Simulation summary

With PBEsol+DMFT, we obtain for CuCo3Al2 in P4/mmm (on the lattice of TiCo3Al2) a Sommerfeld coefficient of 20.508 mJ/(mol K²).
Calculations on CaCo$_3$ZnAl in P2/m with PBEsol+DMFT yield a Sommerfeld coefficient of 86.52 mJ/(mol K²).
With PBEsol+DMFT, we obtain for a (1 0 0)-oriented surface of Mg$_3$La$_2$Co$_2$ in C2/m (film 9.9 angstroms in thickness) a Sommerfeld coefficient of 23.863 mJ/(mol K²).
With PBEsol+DMFT, we obtain for SrMoS$_3$ in Pm$\bar{3}$m (pressurized to 6 GPa) a Sommerfeld coefficient of 7.190 mJ/(mol K²).
With PBEsol+DMFT, we obtain for L12 NbAl$_3$ a Sommerfeld coefficient of 5.552 mJ/(mol K²).
With PBEsol+DMFT, we obtain for Co$_2$Pt$_2$Ni$_3$ in C2/m (+1.6% [010] uniaxial strain) a Sommerfeld coefficient of 108.15 mJ/(mol K²).
With PBEsol+DMFT, we obtain for Ru$_2$Ga$_3$ in I4/mmm (+0.75% [100] uniaxial strain) a Sommerfeld coefficient of 4.520 mJ/(mol K²).
Calculations on MgScTi$_4$Co$_6$ in I4/mmm (pressurized to 15 GPa) with PBEsol+DMFT yield a Sommerfeld coefficient of 35.30 mJ/(mol K²).
With PBEsol+DMFT, we obtain for V$_2$TeSe$_6$ in P$\bar{3}$1m a Sommerfeld coefficient of 115.92 mJ/(mol K²).
Calculations on Ta$_3$NbIr$_5$ in Imm2 with PBEsol+DMFT yield a Sommerfeld coefficient of 10.503 mJ/(mol K²).
With PBEsol+DMFT, we obtain for V$_4$AgAuS$_8$ in Cm (pressurized to 4.5 GPa) a Sommerfeld coefficient of 29.99 mJ/(mol K²).
Calculations on NiAu$_2$AgIn$_2$ in R3m with PBEsol+DMFT yield a Sommerfeld coefficient of 11.412 mJ/(mol K²).
With PBEsol+DMFT, we obtain for a thin film exposing the (001) face of Ni$_4$Al (thickness t ≈ 7 Å) a Sommerfeld coefficient of 33.565 mJ/(mol K²).
Calculations on V$_4$Pd in Fmmm with PBEsol+DMFT yield a Sommerfeld coefficient of 18.040 mJ/(mol K²).
Calculations on a (1 1 0)-oriented surface of RhCo$_2$Ni$_2$Al$_5$ in P4/mmm (film 4.0 angstroms in thickness) with PBEsol+DMFT yield a Sommerfeld coefficient of 56.54 mJ/(mol K²).
With PBEsol+DMFT, we obtain for a (0 0 1)-oriented surface of SrRuPb$_2$O$_6$ in P2$_1$/c (film 8.3 angstroms in thickness) a Sommerfeld coefficient of 34.04 mJ/(mol K²).